DFT results

LuCu3Al2 in Cmmm; r2SCAN meta-GGA; free-carrier plasma frequency 5.75 eV; root-mean-square Fermi velocity 7.42 ×10⁵ m/s; ρ·λ 11.6 ×10⁻¹⁶ Ω m²; lowest plasma frequency ω_p 5.69 eV; max. plasma freq. 5.82 eV; figure of merit ρλ along the optimal transport axis 11.2 ×10⁻¹⁶ Ω m²
BaP10 in Cmc21; r2SCAN meta-GGA; slope of E_g versus pressure -108 meV/GPa; calculated volumetric deformation potential of the energy gap 2.78 eV; calculated logarithmic volume derivative of the minimum direct bandgap -0.30 eV; modulus of hydrostatic compression 25.8 GPa
Ba4As2S in I-42d; r2SCAN+rVV10; rms vibrational amplitude of barium along a single axis at T = 298 K 0.115 Å; rms vibrational amplitude of arsenic along a single axis at T = 298 K 0.109 Å; rms vibrational amplitude of sulfur along a single axis at T = 298 K 0.127 Å
inverse spinel magnesium thioindate in Imma; r2SCANh; calculated bandgap energy 2.13 eV
MgPdF6(01-12) surface in R-3, F-terminated, with 2 F beneath; r2SCAN meta-GGA; perpendicular relaxation of the outermost fluorine atoms away from the slab's central plane 0.08 Å
CsBiZnTe3 in Cmcm; r2SCAN+rVV10; E_f -0.69 eV/atom
ScTiS in P4/nmm; r2SCAN meta-GGA; scandium electric field gradient (V_zz) 0.49 ×10²¹ V/m²; η_Q(Sc) 0.83; absolute value of the nuclear quadrupole coupling constant of scandium 2.63 MHz; position of the highest-frequency peak in the scandium NQR spectrum 0.522 MHz; titanium electric field gradient (V_zz) 0.75 ×10²¹ V/m²; η_Q(Ti) 0.42
LaFe2GeP in I4mm; r2SCAN meta-GGA; cell volume per atom 17.3 Å³/atom
RbFeF4 in Pbcm; r2SCAN+U; electron density-of-states effective mass 38 m_e; effective conduction band density of states (300 K) 5.8e+21 cm^-3; E(next same-spin CB) − E(lowest CB) 0.00 eV; valence-band hole effective mass 11 m_e; m_dh* 19 m_e; effective DOS N_v (T = 300 K) 2.1e+21 cm^-3
carbon disulphide in P4_2/mnm; HSE06+D3; cell volume per atom 31.0 Å³/atom
RaIrF6 in R-3; r2SCAN meta-GGA; local magnetic moment on Ir 0.51 μB
Ca3PdSn3 in C2/m; r2SCAN meta-GGA; minimum palladium–tin bond distance d_min 2.69 Å; NN Sn–Sn separation 2.89 Å; minimum calcium–tin bond distance d_min 3.20 Å
Zr5Co2Pd13 in P4/m; r2SCAN meta-GGA; largest local moment 1.14 μB; μ_0M_s 0.04 T; abs(P(E_F)) 70 %; energetic preference for ferromagnetism over the lowest-lying alternative ordering 6 meV per magnetic atom
HfP2S6 in Fdd2, substitutional O on the S site, site 16b at 0.01 0.27 0.33, in the growth that favours it most; r2SCAN+rVV10 with HSE06 band edges; formation energy at the VBM for charge state 0 0.29 eV; formation energy at the VBM for charge state -2 6.89 eV
Sc6Ru5Cu in Immm; r2SCAN meta-GGA (remark: metallic, and in good metals electrons carry most of the heat); bulk/shear modulus ratio 2.39; v_l 5.56 km/s; S-wave velocity V_S 2.88 km/s; mean sound speed 3.23 km/s; Debye temperature 378 K; amorphous limit of the lattice thermal conductivity 0.98 W m-1 K-1
Rb3In2Bi3 in Cmcm; r2SCAN+rVV10; E_f -0.43 eV/atom
BaLa2Fe in R3m; DFT (PBEsol); E_f 0.16 eV/atom
Ba3Zr2S7 in P4_2/mnm; r2SCAN+rVV10; centroid of the Ba-projected phonon DOS 74 1/cm; centroid of the Zr-projected phonon DOS 165 1/cm; centroid of the S-projected phonon DOS 206 1/cm
CrSbTe in P213, at 600 K; r2SCAN meta-GGA; frequency below which phonons contribute 50% of κ_L 55 1/cm; frequency below which phonons contribute 90% of κ_L 83 1/cm
Au5SiP in P4/mmm; HSE06 hybrid DFT; mean density of states in a window of roughly ±0.2 eV centred on E_F 0.234 states/eV per atom
Fe2Pd3Pt in Cmmm; r2SCAN meta-GGA; mean ε2 over 800–2500 nm (interband only, no Drude term) 44
Ti10Sn3Sb3 in P-62m; r2SCAN meta-GGA; shear modulus G 42.6 GPa; Young's modulus of elasticity 114 GPa; lateral contraction ratio ν 0.33; ρ 6.59 g/cm3; modulus of hydrostatic compression 114 GPa; A_U 0.92
Cs3Y(PO4)2 in P2_1, Cs vacancy, site 2a at 0.01 0 0.3; r2SCAN with HSE06 band edges (remark: further charges may be stable); number of unpaired spins in charge state 0 1; number of unpaired spins in charge state -1 0.00
Pb3ZrTi2O9 in Cm; r2SCAN meta-GGA; centroid of the Pb-projected phonon DOS 71 1/cm; centroid of the Zr-projected phonon DOS 226 1/cm; centroid of the Ti-projected phonon DOS 318 1/cm; centroid of the O-projected phonon DOS 375 1/cm